DFT results

[r²SCAN] Li3ScBr6 [C2/m]: unit cell volume (20 atoms) = 503.0 Å³
[rMS-RPBEl] Y2MoO2 [I4/mmm]: unit cell volume = 191.8 Å³, number of atoms in the cell = 10, volume per atom = 19.18 Å³
[PBE+D3(BJ)] MoW3S8 [P-6m2, no. 187]: unit cell volume (12 atoms) = 208.4 Å³
[MS2] Mg2Si [Fm-3m]: unit cell volume (Z = 4) = 251.5 Å³